formula & space group & functional & result \\
\hline
BaLaCuSe$_3$ & Pnma, No. 62 & r2SCAN+rVV10 & cell volume 661.4 Å³; number of atoms in the cell 24 \\
KYSe$_2$ & P$\bar{3}$m1, No. 164 & PET-OMAD-S+D3(BJ) (machine-learned potential) & cell volume 108.6 Å³; number of atoms in the cell 4 \\
Ba$_2$HfZrO$_6$ & P4/mmm, No. 123 & DFT (LDA) & cell volume 140.5 Å³; number of atoms in the cell 10 \\
RuNi$_2$Ge & Fm$\bar{3}$m, No. 225 & PET-OMat-S (machine-learned potential) & cell volume 199.3 Å³; number of formula units Z 4 \\
CaReN$_3$ & C2/c, No. 15 & DFT-HSE06 & cell volume 628.0 Å³; number of atoms in the cell 40 \\
SrRu$_2$As$_2$ & I4/mmm, No. 139 & optB88-vdW & cell volume (10 atoms) 202.4 Å³; volume per atom 20.24 Å³ \\
Ag$_2$RhF$_6$ & P4$_2$/mnm, No. 136 & DFT-r2SCAN & cell volume 267.3 Å³; number of atoms in the cell 18 \\
Sc$_2$MgTiC & P4/mmm, No. 123 & DFT-r2SCAN & cell volume 90.50 Å³; number of atoms in the cell 5 \\
L12 TaCo$_3$ & Pm$\bar{3}$m, No. 221 & DFT-PBE & cell volume (4 atoms) 48.24 Å³ \\
Ti6InSn & P-6m2 & SCAN+rVV10 & cell volume (8 atoms) 141.4 Å³ \\
CdZnTe2 & P3m1 & PET-OMAD-S (machine-learned potential) & cell volume 124.3 Å³; number of formula units Z 1; volume per atom 31.07 Å³ \\
CsNiCrF$_6$ & Imma, No. 74 & DFT-r2SCAN & cell volume (Z = 4) 543.6 Å³; volume per atom 15.10 Å³ \\